Computed values

CsCuSe in Cmcm, +2.4% uniaxial strain along [100] / r2SCAN / longest distance from Se to its first shell of neighbours: 2.268 Å / mean transverse strain: -0.578 %